{"formula": "HfNi2Si2", "sg": "I4/mmm, No. 139", "xc": "DFT (PBEsol)", "cell volume (Z = 2) [Å³]": 133.0}